Computed values

Calculations on Ca2PtZn2P3 (P63/mmc) with r2SCAN yield a ratio of the middle to the lowest plasma frequency of 13.5.